First-principles data

Task: estimate the DFT (PBEsol) result for Y₆P₂As₃Sb [C2/m, No. 12].
Answer: cell volume V 574.7 Å³ and number of atoms in the cell 24

Q: What does rVV10 give for CuI [P-3m1, No. 164]?
A: The volume of the conventional unit cell is 107.7 Å³ and the number of atoms in the cell is 4.